DFT results

We ran r2SCAN + SOC on holes in SrB4O6F2 [P-1] (remark: The holes are so heavy that they may hop rather than move in bands, which the calculation assumes) and found that its Seebeck coefficient at 900 K (doping 1e+18 per cm³) is 846 μV/K, its Seebeck coefficient at 900 K (doping 1e+19 per cm³) is 648 μV/K, its Seebeck coefficient at 900 K (doping 1e+20 per cm³) is 449 μV/K and its Seebeck coefficient at 900 K (doping 1e+21 per cm³) is 248 μV/K.